DFT results

When Hf4C2BiP (P-6m2) is calculated with r2SCAN, the states at Fermi level with spin-orbit coupling is 0.41 per eV per atom. When Ti2TaMo (Immm) is calculated with r2SCAN, the states at Fermi level with spin-orbit coupling is 1.04 per eV per atom. We ran r2SCAN on In3Sn (I4/mmm) and found that its states at Fermi level with spin-orbit coupling is 0.45 per eV per atom. When Y3Cu2Au4 (C2/m) is calculated with r2SCAN, the states at Fermi level with spin-orbit coupling is 0.53 per eV per atom.